r2SCAN run on Cr₃Pt (Pm3̄n) finished: cell volume (Z = 2) = 111.6 Å³
r2SCAN run on Al₄PAsSb₂ (I4̄2m) finished: cell volume = 405.6 Å³, number of formula units Z = 2